At the HSE06 hybrid DFT level, AgCoPO4 (P-1, no. 2) shows a computed least direct gap of 3.56 eV.